Simulation summary

Ba8Zn2In3 [P2/m] | DFT-r2SCAN | ΔEf -0.29 eV atom⁻¹
Co4InO8 [C2/m] | r²SCAN+U shifted to the HSE06 gap | calculated onset energy in excess of the band gap Eg 0.10 eV | direct absorption onset at α = 10 μm⁻¹ 2.43 eV | direct absorption coefficient at 589 nm 0.00 per μm | theoretical maximum power conversion efficiency of a 0.5 μm thick solar cell from direct absorption 16.3 %
alpha-MgH2 [P4_2/mnm] | DFT-r2SCAN | calculated direct band gap 5.26 eV
Sr2In2O5 [C2/m], (010) surface, top layer Sr2In2O5, then Sr2In2O5 | DFT-r2SCAN | specific surface energy 1.04 J m⁻²
In2GaAs3 [I-4m2], free carriers (electrons) | r²SCAN with spin–orbit coupling (remark: The undoped crystal's own electrons and holes change the coefficient by 10 μV/K or more up to 10¹⁸ per cm³ at 600 K and up to 10¹⁸ at 900 K, and the second set's often at heavier doping and lower temperature too. Those values hang on the gap, and on giving electrons and holes the same relaxation time. r2SCAN usually makes a gap too narrow. HSE06 gives these bands a gap of 0.49 eV) | Seebeck coefficient α for a doping density of 1e+18/cm³ at room temperature -81 μV K⁻¹ | Seebeck coefficient α for a doping density of 1e+19/cm³ at room temperature -32 μV K⁻¹
CaGe2 [P63mc] | DFT-r2SCAN | width of the hyperbolic frequency range 0.00 eV | mean interband ε″ (800–2500 nm) 3.2
TmAl3(BO3)4 [R32] | DFT-r2SCAN | minimum boron–oxygen bond distance d_min 1.37 Å | minimum aluminum–oxygen bond distance d_min 1.86 Å | minimum thulium–oxygen bond distance d_min 2.29 Å
LuMoO4Br [P-1], (001) surface, top layer O, then Br and Mo, from the bulk band edges | DFT-HSE06 | conduction band minimum below the vacuum level 5.81 eV
CsHg2InCl8 [P-1] | r²SCAN+rVV10 | calculated direct band gap 2.96 eV | calculated electronic band gap Eg with SOC included 2.81 eV
Ti3Si [Pm-3m] | DFT-r2SCAN | minimum titanium–silicon bond distance d_min 2.80 Å | Ti–Ti nearest-neighbor distance 2.80 Å
Ba3Cu2RuO9 [C2/m] | r²SCAN+U | total magnetic moment per atom 0.00 Bohr magnetons per atom
Li2US4 [Imma] | r²SCAN with spin–orbit coupling | r²SCAN bandgap including SOC 0.56 eV
Ca2TeO5 [C2/c], at a temperature of 300 K | DFT-r2SCAN | phonon thermal conductivity in the a direction inside one 100 nm grain 3.2 W/mK | grain-interior phonon thermal conductivity parallel to b at 100 nm grain size 3.3 W/mK | lattice thermal conductivity along the c axis within a single 100 nm grain 4.6 W/mK
SrCuAs(10-10) [P6_3/mmc] with a TiN(100) [Fm-3m] overlayer | r²SCAN+rVV10 (remark: this method failed a lab check: work of separation) | separation work 0.987 J m⁻²
HfCuIn [P6_3mc] | DFT-r2SCAN | Fermi-level density of states g(EF) in the presence of SOC 0.22 per eV per atom
Lu3InN2 [P6_3/mmc] | r²SCAN+rVV10 | total magnetic moment per atom 0.00 Bohr magnetons per atom
X2-Lu2SiO5 [C2/c] | DFT-r2SCAN | static εr 10.8
PtAgCuAl [P4_2/mmc] | HISS | average DOS within approximately ±0.2 eV of the Fermi level 0.310 states/eV per atom
P-3m1 CaMg2N2(0001) on R-3m RbHoSe2(10-14) | r²SCAN+rVV10 | separation work 0.667 J m⁻² | minimum interfacial distance 2.19 Å | interface dipole potential step ΔV -0.668 eV
Cr3RuRh2 [P4/mmm] | DFT-r2SCAN | density 9.48 g/cc
chalcopyrite AgGaTe2 | DFT (LDA) (remark: doubtful: the gap is so narrow that the bands may be inverted) | hole effective mass (harmonic mean over directions) 0.069 m_0
Ta2O5 [I4_1/amd], (001) surface, on: cation | DFT-r2SCAN (remark: with the H2O split) | cation-site H2O adsorption energy -0.99 eV | relative energy of adsorption ΔEad(H2O) − ΔEad(NH3) at a surface metal or metalloid ion 0.18 eV
Na3Ni2ScO6 [C2/m] | DFT-HSE06 | calculated band gap Eg 2.28 eV
CsRb2As [Fm-3m] | PET-OMAD-S (machine-learned potential) | ΔEf -0.26 eV atom⁻¹